r²SCAN gives Na3CeRh2Se6 (space group C2/m) a calculated band gap of 0.00 eV.

r²SCAN gives OsSbAs (space group Pmn21) a calculated band gap of 0.71 eV.

HSE06 gives bismuth scandate (space group Pna2_1, No. 33) a calculated band gap of 4.20 eV.

WC predicts that N1 S4 Sr1 (space group P-1, No. 2) has a calculated band gap of 0.22 eV.

r²SCAN gives ScRuPdGa intermetallic (space group F-43m, No. 216) a calculated band gap of 0.00 eV.

r2SCAN+rVV10 predicts that Cd3PI2Br (space group Pm) has a calculated band gap of 1.68 eV.